Simulation summary

RuCoNi2Si8 [R-3m, No. 166] (external pressure of 3 GPa) was studied in r2SCAN, where its (V − V0)/V0 equals -1.566 %.
BiAlO3 [P4mm, No. 99] (external pressure of 20 GPa) was studied in HSE06, where its (V − V0)/V0 equals -15.96 %.
B2NP [P-4m2] (at 4 GPa) was studied in r2SCAN, where its (V − V0)/V0 equals -1.661 %.